Calculations on monoclinic lithium metaplumbate (space group C2/c) with GW (G0W0 from r²SCAN) yield a computed smallest direct band-gap energy E_g,dir of 2.76 eV, a quasiparticle residue at the top of the valence band of 0.74, a Z(CBM) of 0.78, a computed E_g (with SOC) of 2.56 eV and a computed direct band gap with SOC of 2.76 eV.
With HSE, we obtain for monoclinic LaNaP4O12 (space group P21/c) a computed smallest direct band-gap energy E_g,dir of 7.73 eV and a computed E_g (with SOC) of 7.63 eV.
With HSE, we obtain for triclinic V2Fe3P6O24Te (space group P1) a computed smallest direct band-gap energy E_g,dir of 0.65 eV and a computed E_g (with SOC) of 0.65 eV.
With HSE, we obtain for monoclinic PbCdO4H2 (space group P21/c) a computed smallest direct band-gap energy E_g,dir of 1.54 eV and a computed E_g (with SOC) of 1.56 eV.
With GGA-PBEsol, we obtain for γ-tritin tetranitride a computed smallest direct band-gap energy E_g,dir of 0.49 eV. When Sn3N4 (Fd-3m) is measured, the band gap is 1.55 eV (γ, spinel).
Calculations on monoclinic SnUIn2Se4 (space group P2/m) with HSE yield a computed smallest direct band-gap energy E_g,dir of 0.95 eV.
With HSE, we obtain for tetragonal RaPtCm2O5 (space group P4/mbm) a computed smallest direct band-gap energy E_g,dir of 4.06 eV and a computed E_g (with SOC) of 3.73 eV.
Calculations on monoclinic ErDy2Li3Se6 (space group C2/m) with r²SCAN (remark: 4f levels left out) yield a computed smallest direct band-gap energy E_g,dir of 2.54 eV.
Calculations on cubic ZrBa6O8 (space group Fm-3m) with HSE yield a computed smallest direct band-gap energy E_g,dir of 4.00 eV, a ρ_calc of 5.58 g cm⁻³ and an energy above the convex hull of competing phases of 44 meV/atom.
Calculations on monoclinic Nb2K3AsSe11 (space group Cc) with B3LYP (remark: it relaxed far from the starting structure) yield a computed smallest direct band-gap energy E_g,dir of 2.49 eV.
With HSE, we obtain for triclinic C30H12F6N2O2S4 (space group P-1) a computed smallest direct band-gap energy E_g,dir of 1.80 eV and a computed E_g (with SOC) of 1.74 eV.
Calculations on triclinic Pr3CBr5 (space group P-1) with r²SCAN+rVV10 (remark: 4f levels left out) yield a computed smallest direct band-gap energy E_g,dir of 0.61 eV.